Crystal & Symmetry & Theory & Remark & Heat of formation [eV per atom] & measured \\
\hline
GdCoBC & No. 9 & BEEF-vdW & doubtful: it includes the strain energy of another functional's geometry & -0.33 & - \\
Mg$_{2}$Nb$_{2}$O$_{7}$ & No. 12 & MS1 & - & -2.86 & - \\
Zn$_{3}$InAlS$_{6}$ & No. 160 & PET-OMAD-S+D3(BJ) (machine-learned potential) & - & -0.83 & - \\
LaAuZn$_{2}$Si & No. 44 & r2SCAN meta-GGA & - & -0.60 & - \\
TiCuGe & No. 129 & OFR2 & doubtful: it includes the strain energy of another functional's geometry & -0.46 & - \\
ScPt$_{2}$Ga$_{7}$ & No. 139 & r2SCAN meta-GGA & - & -0.61 & - \\
La$_{2}$Ir$_{2}$Si$_{2}$B & No. 12 & r2SCAN meta-GGA & - & -1.01 & - \\
KSbSTe & P21/m & HSE06 hybrid DFT & doubtful: it includes the strain energy of another functional's geometry & -0.60 & - \\
BaPdGa & No. 62 & r2SCAN meta-GGA & - & -0.61 & - \\
Rb$_{2}$MgIBr$_{3}$ & No. 71 & r2SCAN+rVV10 & - & -1.74 & - \\
Mg6CoGa2 & Imm2 & r2SCAN meta-GGA & - & -0.06 & - \\
Ti$_{2}$GeC MAX phase & No. 194 & r2SCAN meta-GGA & - & -0.89 & - \\
CuAgSe4O10 & P-1 & SevenNet-0+D3(BJ) (machine-learned potential) & - & -0.68 & - \\
Rb3TlTe2O8 & P-3m1 & r2SCAN meta-GGA & - & -1.35 & - \\
La$_{8}$Mg$_{2}$Zn & No. 12 & r2SCAN meta-GGA & - & -0.07 & - \\
Na$_{7}$C$_{8}$S$_{3}$ & No. 25 & r2SCAN meta-GGA & - & -0.59 & - \\
Sc$_{4}$RhBi & No. 11 & r2SCAN meta-GGA & - & -0.62 & - \\
TaNbPd & No. 129 & r2SCAN meta-GGA & - & -0.27 & - \\
dolomite calcium magnesium carbonate & - & PBE+D3 & - & -2.22 & formation enthalpy -2326.3 kJ/mol (298.15 K) \\
HgW$_{2}$Se$_{2}$S$_{2}$ & No. 194 & r2SCAN meta-GGA & - & -0.63 & - \\
Sc$_{3}$ZrCo$_{3}$Pd$_{4}$Sn$_{4}$ & No. 160 & r2SCAN meta-GGA & - & -0.65 & - \\
Ag2AuSn2 & P3m1 & HSE06 hybrid DFT & - & 0.04 & - \\
K$_{2}$Na$_{4}$Co$_{2}$O$_{5}$ & No. 136 & r2SCAN+U & - & -1.41 & - \\
Mg$_{3}$WN$_{4}$ & No. 31 & HSE06 hybrid DFT & - & -0.91 & - \\
Er$_{2}$NiGe & No. 38 & r2SCAN meta-GGA & - & -0.74 & - \\
C$_{2}$H$_{8}$N$_{2}$O$_{7}$V$_{2}$Zn$_{2}$ & No. 4 & r2SCAN+U+rVV10 & - & -1.16 & - \\
Cu$_{2}$InSn$_{2}$ & No. 15 & r2SCAN meta-GGA & - & 0.07 & - \\
BaY$_{3}$ & No. 123 & LAK & doubtful: it includes the strain energy of another functional's geometry & 0.22 & - \\
Cu$_{3}$O$_{4}$ & No. 88 & r2SCAN meta-GGA & - & -0.61 & - \\
Fe$_{2}$WO$_{6}$ & No. 60 & r2SCAN+U+rVV10 & - & -1.93 & - \\
In2Al2NAs3 & Pmm2 & MS1 & - & -0.36 & - \\
cadmium phosphate & No. 14 & r2SCAN meta-GGA & - & -2.04 & - \\